WC run on HfInS₂ (space group R3̄m) finished: average DOS within approximately ±0.2 eV of the Fermi level = 0.419 states/eV per atom, average Fermi velocity = 5.999 10⁵ m/s
r²SCAN with HSE06 band edges run on Mg₃ZnO₄ (space group P4̄3m), oxygen-site vacancy (remark: further charges may be stable) finished: double donor level (2+/+) above E_v = 2.06 eV, double donor level (2+/+) below E_c = 2.39 eV, donor level (+/0) above E_v = 2.71 eV, donor level (+/0) below E_c = 1.74 eV
AM05 run on CeRu2Si2 (space group I4/mmm) finished: bulk modulus B_0 = 164 GPa
r²SCAN+rVV10 run on C₁₀H₁₀N₂ (space group P2₁) finished: E(VB) − E(VB−1) = 0.00 eV
r2SCAN run on V₂CP MAX phase finished: average phonon frequency of the V atoms = 272 cm⁻¹, average phonon frequency of the C atoms = 600 cm⁻¹, average phonon frequency of the P atoms = 338 cm⁻¹
r2SCAN run on Ag₆InSb (space group Pmm2) finished: Fermi-level DOS projected onto Ag 4d orbitals (per eV per Ag atom) = 0.048, Fermi-level DOS projected onto In 5s orbitals (per eV per In atom) = 0.083, Fermi-level DOS projected onto In 5p orbitals (per eV per In atom) = 0.58, Fermi-level DOS projected onto Sb 5s orbitals (per eV per Sb atom) = 0.045, Fermi-level DOS projected onto Sb 5p orbitals (per eV per Sb atom) = 0.52
r2SCAN run on Mn₂GeC (space group P6₃/mmc) finished: plasma frequency = 1.44 eV, square root of the mean-square Fermi velocity = 2.72 ×10⁵ m/s, interconnect figure of merit ρλ = 68.9 ×10⁻¹⁶ Ω m², smallest intraband plasma frequency = 1.42 eV, maximum Drude plasma frequency = 1.48 eV, ρλ product along the best axis = 59.6 ×10⁻¹⁶ Ω m²
r2SCAN run on Hf₂PdPt₉ (space group P4/mmm) finished: mean atomic volume = 15.8 Å³ per atom
r2SCAN run on Co2TiSi (space group Fm-3m) finished: high-frequency edge of the phonon DOS = 403 cm⁻¹, phonon band centre = 253 cm⁻¹, Debye temp. (from avg. phonon frequency) = 485 K, widest phononic band gap = 0 cm⁻¹, zero-point energy (ZPE) = 47.0 meV/atom, specific isochoric heat capacity c_v at T = 298 K = 0.452 J g⁻¹ K⁻¹
r2SCAN run on Pb₄SSe₂Te (space group R3m), pressure: 1.5 GPa finished: mean atomic volume = 29.2 Å³ per atom
HSE06 run on Hf2TiSe4Te2, neutral Te vacancy (next to 1 Hf and 2 Ti) in a sheet, 27-atom cell finished: average DOS within approximately ±0.4 eV of the Fermi level = 0.184 states/eV per atom
HSE06 with spin–orbit coupling run on junction between Ge₁₋ₓSnₓ (x = 0.09375) and Si₀.₀₉₃₇₅Ge₀.₇₈₁₂₅Sn₀.₁₂₅, strained to Ge (001) finished: conduction band offset E_c(Si₀.₀₉₃₇₅Ge₀.₇₈₁₂₅Sn₀.₁₂₅) − E_c(Ge₀.₉₀₆₂₅Sn₀.₀₉₃₇₅) = 0.0358 eV, valence band offset E_v(Ge₀.₉₀₆₂₅Sn₀.₀₉₃₇₅) − E_v(Si₀.₀₉₃₇₅Ge₀.₇₈₁₂₅Sn₀.₁₂₅) = 0.0386 eV, theoretical band gap E_g of Ge₀.₉₀₆₂₅Sn₀.₀₉₃₇₅ = 0.459 eV, theoretical band gap E_g of Si₀.₀₉₃₇₅Ge₀.₇₈₁₂₅Sn₀.₁₂₅ = 0.533 eV
r2SCAN run on LaYCuSi₃ (space group Fmmm) finished: lanthanum electric field gradient (V_zz) = -1.40 ×10²¹ V/m², EFG asymmetry (La) = 0.43, magnitude of the La quadrupole coupling constant = 6.97 MHz, maximum lanthanum nuclear quadrupole resonance (NQR) frequency = 1.47 MHz, yttrium electric field gradient (V_zz) = -1.01 ×10²¹ V/m², EFG asymmetry (Y) = 0.96
r2SCAN run on HfZrCoIr (space group F4̄3m) finished: plasma frequency = 4.13 eV, square root of the mean-square Fermi velocity = 5.01 ×10⁵ m/s, interconnect figure of merit ρλ = 15.0 ×10⁻¹⁶ Ω m², transport spin polarization = 33 %
r2SCAN run on Y₂CuAu₄Al₃ (space group P4̄m2) finished: theoretical VBM–CBM gap = 0.00 eV
r²SCAN+U run on trirutile CoTa₂O₆ finished: cobalt electric field gradient (V_zz) = -9.23 ×10²¹ V/m², EFG asymmetry (Co) = 0.16, magnitude of the Co quadrupole coupling constant = 93.7 MHz, maximum cobalt nuclear quadrupole resonance (NQR) frequency = 20.0 MHz, tantalum electric field gradient (V_zz) = 8.04 ×10²¹ V/m², EFG asymmetry (Ta) = 0.68
r2SCAN run on ScFe₂Ge₂ (space group I4/mmm) finished: magnetization = 0.79 T, spin polarization at E_F = -14 %
r²SCAN and r²SCAN+rVV10 run on ZnGaAlTe₂Se₂ (space group P1) finished: refractive index n for polarisation along θ = 83° from z, φ = 178° from x = 2.657, refractive index n for polarisation along θ = 61° from z, φ = 84° from x = 2.677, refractive index n for polarisation along θ = 30° from z, φ = −80° from x = 2.746
r2SCAN run on Fe₂Ir₃Zn (110) (space group P4/mmm), film thickness 5.7 Å finished: average DOS within approximately ±0.2 eV of the Fermi level = 1.095 states/eV per atom, spin polarisation of the electronic states near the Fermi level = -25.81 %, largest atomic spin magnetic moment = 3.184 Bohr magnetons
r²SCAN+U run on K₂BaMnV₂O₈ (space group P3̄m1), Ba 3d5/2 core level finished: core-level binding energy referenced to the VBM = 778.09 eV
r²SCAN+rVV10 run on Sc₂SbTe (space group R3̄m) finished: perceptual lightness L* = 66, CIE a* = -2, b* coordinate in CIELAB colour space = 0.00, chroma in the CIE L*a*b* colour space = 2
r²SCAN with HSE06 band edges run on ZnSnP₁₄ (space group Pnma), phosphorus-site vacancy, 8d (0.14, 0.05, 0.12), at the defect's most favourable chemical potentials (remark: further charges may be stable) finished: formation energy at the VBM for charge state +1 = 0.80 eV, formation energy at the VBM for charge state 0 = 2.18 eV, formation energy at the VBM for charge state -1 = 2.82 eV
r²SCAN+rVV10 run on NaAgReCl₆ (space group P3̄1c) finished: E(VB) − E(VB−1) in the spin channel of the valence-band maximum = 0.00 eV
r2SCAN run on NaCeSn (space group P6₃/mmc) finished: average Bader volume per Na atom = 10.9 Å³, average Bader volume per Ce atom = 27.1 Å³, average Bader volume per Sn atom = 51.1 Å³